* LaGdB₁₂ [No. 225]: MACE-MPA-0 (machine-learned potential) unit-cell volume (Z = 4) 571.0 Å³
* ordered BaPt₂As₀.₂₅P₀.₇₅ [No. 21]: HSE06 hybrid DFT unit-cell volume 850.3 Å³, number of atoms in the cell 32, volume per atom 26.57 Å³
* Ir₂TlPb₂ [No. 164]: PET-OMat-S (machine-learned potential) volume of the unit cell (Z = 1) 113.0 Å³
* BeZn₄SSe₄ [No. 160]: DFT (PBEsol) unit cell volume (hexagonal axes, 30 atoms) 618.4 Å³
* LiCuF₄ [No. 147]: r2SCAN meta-GGA unit cell volume 181.8 Å³, number of atoms in the cell 18, volume per atom 10.10 Å³
* CaNb₂O₄ [No. 57]: PBE0 cell volume V 348.3 Å³, number of atoms in the cell 28
* Sc2Co3Cu2Au2 [Fmm2]: DFT (PBEsol) volume of the conventional unit cell (Z = 4) 504.3 Å³, volume per atom 14.01 Å³
* NiSi₂P₃ [No. 8]: SCAN unit-cell volume 409.4 Å³, number of atoms in the cell 24